DFT results

r2SCAN+rVV10 predicts that C5H8N4O2 (Pca2_1) has an electron band mass of 13.00 m_0.
r²SCAN predicts that the Ti-Ir-Pd compound TiIrPd (Cmcm) has an abs(C_Q) for Pd of 42.7 MHz and a maximum palladium nuclear quadrupole resonance (NQR) frequency of 12.0 MHz.
r²SCAN gives RuIr2 (I4/mmm) an EFG tensor eigenvalue V_zz for Ru of -1.32 ×10²¹ V/m², a Ru quadrupolar asymmetry parameter η_Q of 0.00, an abs(C_Q) for Ru of 14.7 MHz and a maximum ruthenium nuclear quadrupole resonance (NQR) frequency of 4.40 MHz.
r2SCAN+U gives La2CoPdO6 (lanthanum cobalt palladium oxide) (P2_1/c) a number of 4d electrons per palladium atom in filled states of 7.9, an occupied Pd 4d band centre relative to the VBM of -3.86 eV, a number of 2p electrons per oxygen atom in filled states of 4.9 and an occupied O 2p band centre relative to the VBM of -2.86 eV.
r²SCAN gives CaZrPt2 (P4/mmm) a ΔE_f of -1.06 eV per atom.
r²SCAN gives the Ag-Au-Zn compound Ag2Au2Zn7 (C2/m) an unscreened plasma energy of the conduction electrons of 7.89 eV, a minimum principal-axis bare plasma energy ħω_p,min of 7.30 eV, an energy of the lowest plasmon mode of 9.70 eV, a plasmonic quality factor −ε_1/ε_2 at 633 nm of 1.1, a total solar absorptance of an opaque surface of 20 % and a daylight transmission at 10 nm thickness of 22 %.
r²SCAN predicts that Ba6Si2O (P2_1/c) has a maximum local magnetic moment of 0.03 μB and a magnetization of 0.00 T.
HSE03 predicts that Ni4La2Sb2CN (C2/m) has a volume per atom of 16.5 Å³ per atom.
HSE06 gives Li3Mn2NpSe6 (lithium manganese neptunium selenide) (C2/m) a calculated single-spin-channel band gap of 2.90 eV.
r2SCAN+rVV10 with HSE06 band edges predicts that a film of silver bromide (100) (Fm-3m) on BaHfN2(001) (P4/nmm) has a barrier height for holes going from AgBr to BaHfN2 of 0.650 eV and a barrier height for electrons going from BaHfN2 to AgBr of 0.452 eV.
r²SCAN predicts that Sc6Hf2WC8 (scandium hafnium tungsten carbide) (Cm) has a density of 6.67 g/cm³, an energy relative to competing phases of 46 meV per atom, an atomization energy per atom of 6.91 eV per atom and a D(E_F) of 0.15 per eV per atom.
r2SCANh gives Mn2TiO4 (manganese titanium oxide) (P4_322) a net magnetization of 0.00 Bohr magnetons per atom. Experimentally, Mn2TiO4 (spinel, Fd-3m) has a saturation moment per atom of 0.071 μB (4.2 K, saturation).
HSE06 gives the complex formed by Al-site C and a H interstitial defect (C_Al–H_i) in alpha-Al2O3 (remark: C_Al–H_i(-2) has rearranged away from the named sites) a (2-/0) charge transition level above the VBM of 5.67 eV and a (2-/0) charge transition level below the CBM of 2.44 eV.
GGA-PBEsol gives Ag2BaSiSe4 (I222) (remark: doubtful: the gap is so narrow that the bands may be inverted) a directional harmonic mean hole mass ⟨1/m_h*⟩⁻¹ of 0.301 m_0.
MACE-MPA-0 (machine-learned potential) gives Li3ClI2 (Imm2) a polycrystalline shear modulus in the Voigt-Reuss-Hill approximation of 7.38 GPa, an aggregate Young's modulus Y (VRH) of 19.56 GPa, a polycrystalline Poisson's ratio ν (Hill average) of 0.326, a polycrystalline longitudinal elastic wave velocity v_l of 3.109 km s⁻¹, a S-wave velocity of the polycrystalline material of 1.579 km s⁻¹ and a Θ_D (elastic) of 171.5 K.
r2SCAN+rVV10 gives C3H5LiO4 (P2_1/c) an EFG tensor eigenvalue V_zz for Li of 0.139 ×10²¹ V/m², a Li quadrupolar asymmetry parameter η_Q of 0.23, an abs(C_Q) for Li of 0.135 MHz and a maximum lithium nuclear quadrupole resonance (NQR) frequency of 0.068 MHz.